AlNiRuTa in F-43m, cubic was studied in r2SCAN meta-GGA, where its unit cell volume (16 atoms) equals 223.8 Å³ and its volume per atom equals 13.99 Å³.
BCu2GaS4 in I-4, tetragonal was studied in r2SCANh, where its unit cell volume (Z = 2) equals 260.2 Å³.